Computed values

[optPBE-vdW] monoclinic Li2PbGeTe3Se (No. 8): direction-averaged hole mass m_h (harmonic mean) = 0.515 mₑ
[r2SCAN] hexagonal ScHfN2 (No. 194): DOS at the Fermi level = 0.26 per eV per atom
[r2SCAN+U+rVV10 shifted to the HSE06 gap] triclinic BaMnSn2F8 (No. 2): refractive index for 589 nm light polarised at an angle of 14° to the b-axis = 1.74, real part of the refractive index at 589 nm with the electric field 22° off the a axis = 1.75, n (λ = 589 nm, E at 3° to c) = 1.83
[PBEsol] hexagonal rhodium monoboride: B_0 = 303 GPa
[r2SCAN] tetragonal LaZn2Ge2 (No. 129): interband contribution to ε_2 at 3 eV = 19, interband contribution to ε_2 at 5 eV = 6.8
[LDA] Y3Zn (P4/mmm), neutral Zn interstitial, 32-atom cell, Y-rich (remark: doubtful: it includes the strain energy of another functional's geometry): defect formation enthalpy ΔH_f = 0.40 eV
[r2SCAN+rVV10] cubic LaN(100) on top of cubic GaAs(100): interface separation energy = 1.48 J/m², shortest distance across the interface = 1.99 Å
[HSE06] rhombohedral lanthanum gallate (No. 167), La 3d5/2 core level: binding energy relative to the valence band maximum = 827.34 eV
[AMSET without the carriers' screening of phonons (r2SCAN's bands fitted to HSE06's, with spin-orbit coupling)] orthorhombic Mg4HgCd2ZnSb16 (No. 23), temperature: 600, bands: hse06, carriers: holes, doping: 19: AMSET-calculated hole mobility μ_h at 600 K = 37 cm²/(V s), AMSET-calculated p-type mobility at 600 K along the axis with the second-highest mobility = 33 cm²/(V s), polar optical phonon (POP) fraction of intrinsic hole scattering at 600 K = 89 %, hole POP scattering rate at 600 K (undoped crystal) = 79.2 per ps, hole drift mobility μ computed using AMSET at a carrier density of 10¹⁹ cm⁻³ and 600 K = 32 cm²/(V s), σ (p = 10¹⁹ cm⁻³, 600 K, AMSET) = 52 S/cm
[G0W0 with spin-orbit coupling] monoclinic Pb3TiO5 (No. 4): theoretical E_g = 3.75 eV
[r2SCAN] tetragonal CaSc3Pd4 (No. 123): ρλ product along the least favorable axis = 15.3 ×10⁻¹⁶ Ω m²
[r2SCAN] monoclinic Ag3In2(PO4)3 (No. 15), at a temperature of 300 K: κ_L along a in a single 100 nm grain = 0.89 W/m-K, κ_L ∥ b (within one 100 nm grain) = 0.72 W/m-K, κ_L ∥ c (within one 100 nm grain) = 0.83 W/m-K